First-principles data

Electrons in Sc2MoO6 (P4_2/mnm) was studied in HSE06 with spin–orbit coupling, where its thermopower at room temperature for a doping level of 1e+18 cm⁻³ equals -651 uV/K, its thermopower at room temperature for a doping level of 1e+19 cm⁻³ equals -453 uV/K, its thermopower at room temperature for a doping level of 1e+20 cm⁻³ equals -258 uV/K and its thermopower at room temperature for a doping level of 1e+21 cm⁻³ equals -87 uV/K.
Within DFT-r2SCAN, La3CF5 (C2/c) is found to have a bulk modulus B0 of 86 GPa.
Within DFT-r2SCAN, La3Ag3Ga8 (Immm) is found to have a bare Drude plasma energy of 2.77 eV, a minimum unscreened plasma energy over polarizations of 2.15 eV, a lowest plasmon energy of 13.25 eV, an absorptance averaged over the solar spectrum in the opaque limit of 39 %, a light transmittance τv of a 10 nm layer of 15 % and a hyperbolic bandwidth of 0.00 eV.
CdYCu4 (F-43m) was studied in DFT-PBEsol, where its volume per atom equals 15 Å³/atom.
ScO2 (C2/m) (-1.2% biaxial strain parallel to (001)) was studied in HSE06+BSE, where its Eb^exc of the direct-exciton ground state equals 0.792 eV, its photon energy of the first optically allowed exciton resonance equals 4.571 eV and its n at 589 nm including e–h interaction equals 2.209.
LiLuPdSn (F-43m) was studied in DFT-r2SCAN, where its frequency of the lowest Γ-point optical mode (negative values denote imaginary frequencies) equals 132.4 cm⁻¹.
GeSb4Te4 (P-3m1) was studied in r2SCAN+D4, where its shear modulus G equals 23 GPa and its Young's modulus E equals 57 GPa.
Within r2SCAN with spin–orbit coupling, BiCuP2Se6 (R-3) (remark: The undoped crystal's own electrons and holes change the coefficient by 10 μV/K or more up to 10¹⁸ per cm³ at 900 K, and the second set's often at heavier doping and lower temperature too. Those values hang on the gap, and on giving electrons and holes the same relaxation time. r2SCAN usually makes a gap too narrow) is found to have an intrinsic Seebeck coefficient along the a axis at 900 K of -341 uV/K and an intrinsic Seebeck coefficient along the c axis at 900 K of 360 uV/K.
Within HSEsol, Cd32SnSe23S8 (Cm) (no spin) is found to have a heat of formation of -0.7 eV/atom.
Within DFT-r2SCAN, Sc2ZrN3 (P-3m1) is found to have a bare Drude plasma energy of 4.92 eV, a minimum unscreened plasma energy over polarizations of 3.55 eV, a lowest plasmon energy of 2.01 eV, an interband absorption edge of 0.49 eV, a spectral width of the transmission window above the plasmon of 0.60 eV and a Q_LSP (−ε′/ε″) at 633 nm of 0.93.
Within r2SCAN with spin–orbit coupling, holes in Sr4SbPO (I4mm) is found to have a maximum PF/τ at room temperature of 5.9 ×10¹⁰ W/(m K² s), a maximum PF/τ at 600 K of 14 ×10¹⁰ W/(m K² s) and a maximum PF/τ at 900 K of 24 ×10¹⁰ W/(m K² s).
A Co atom occupying a Cu lattice site (Co_{Cu}) in Cu2CdGeTeSe3 (Cm) was studied in r2SCAN+rVV10 with HSE06 band edges (remark: further charges may be stable), where its number of singly occupied orbitals in the +1 charge state equals 3 and its number of singly occupied orbitals in the 0 charge state equals 2.
K2UO2Br4 (C2/m) was studied in DFT-HSE06, where its computed minimum direct energy gap equals 3.49 eV, its computed E_gap with SO coupling equals 3.17 eV and its computed lowest direct bandgap including spin-orbit interaction equals 3.22 eV.
Within r2SCAN+rVV10, Cs2LiLaAt6 (Fm-3m) is found to have a heat of formation of -1.5 eV/atom.
Within DFT-r2SCAN, Pt3Rh (Pm-3m) (at the lattice parameters of Mn3Rh) is found to have a frequency of the lowest Γ-point optical mode (negative values denote imaginary frequencies) of 225.0 cm⁻¹.
ZnIn2GeO6 (P-3m1) was studied in r2SCAN+D3(BJ) (remark: doubtful: two programs disagree under rVV10), where its unit-cell edge length c equals 14.09 Å.
Sc5NbGa6 (C2/m) was studied in DFT-r2SCAN, where its net spin moment equals 0.0 μB per atom.
Within r2SCAN with spin–orbit coupling, electrons in ordered Mg0.25Hg0.75Se (P-43m) (remark: The undoped crystal's own electrons and holes change the coefficient by 10 μV/K or more up to 10¹⁸ per cm³ at 600 K and up to 10¹⁹ at 900 K, and the second set's often at heavier doping and lower temperature too. Those values hang on the gap, and on giving electrons and holes the same relaxation time. r2SCAN usually makes a gap too narrow. HSE06 gives these bands a gap of 0.65 eV) is found to have a thermopower at room temperature for a doping level of 1e+18 cm⁻³ of -122 uV/K and a thermopower at room temperature for a doping level of 1e+19 cm⁻³ of -45 uV/K.
Within DFT-r2SCAN, GdZr7O15F (Cm) is found to have a volume per atom of 12 Å³/atom.
C2H6KN4O4P (Fdd2) was studied in DFT-r2SCAN (remark: signs depend on the cell's orientation), where its second harmonic generation (SHG) coefficient d32 equals -1.06 pm/V, its second harmonic generation (SHG) coefficient d31 equals 0.88 pm/V and its second harmonic generation (SHG) coefficient d33 equals 0.05 pm/V.
Ca4AgGa (P4/mmm) was studied in DFT-r2SCAN, where its Drude plasma energy ħΩ_p equals 4.19 eV, its r.m.s. Fermi speed equals 5.13 ×10⁵ m/s, its λ × ρ0 equals 16.4 ×10⁻¹⁶ Ω m², its ħω_p,min equals 4.19 eV, its ħω_p (max) equals 4.21 eV and its resistivity scaling figure of merit ρλ for the best axis equals 16.4 ×10⁻¹⁶ Ω m².
Within SG4, the ScRhAu2(100) surface (I-4m2) (thickness t = 6.1 Å) is found to have a work function of 4.1 eV.
Within DFT-r2SCAN, La2YMgCo (P4/mmm) is found to have a heat of formation of 0.0 eV/atom.
Ti2GeC MAX phase (P63/mmc) was studied in DFT-r2SCAN, where its electron–phonon coupling constant λ equals 0.36, its percentage of the electron-phonon coupling constant λ from the three lowest branches equals 29 %, its SC transition temperature (Tc) equals 0.18 K, its anisotropic Tc equals 0.48 K, its Tc (McMillan) equals 0.22 K and its superconducting transition temperature from the Allen–Dynes formula equals 0.22 K. When Ti2GeC (P63/mmc) is measured, the superconducting temperature is 9.8 K (electrical resistance).